According to PBEsol, hexagonal Ta4CN3 [No. 194] has a mass per unit volume of 15.09 g/cc, an energy relative to the most stable decomposition products of 32 meV per atom and a D(E_F) of 0.22 per eV per atom.
According to MACE-MPA-0 (machine-learned potential), tetragonal Nb3Mo3Ni2 [No. 99] (remark: without LO-TO splitting) has a highest-frequency Γ mode without LO–TO splitting of 218 cm⁻¹.
According to r²SCAN, Sc5Ge3 [P63/mcm] has an elastic constant C11 of 211 GPa, an elastic constant C12 of 52.2 GPa, an elastic constant C13 of 36.5 GPa, an elastic constant C33 of 155 GPa and an elastic constant C44 of 67.8 GPa.
At the HSE06 with spin–orbit coupling level, the AlSb0.3125As0.6875/GaSb0.5P0.5 heterojunction on a (001) InP substrate shows a band offset CBM(second layer) − CBM(first layer) of -0.040 eV, a band offset VBM(first layer) − VBM(second layer) of -0.416 eV, a calculated band gap of the first layer of 1.523 eV and a calculated band gap of the second layer of 1.067 eV.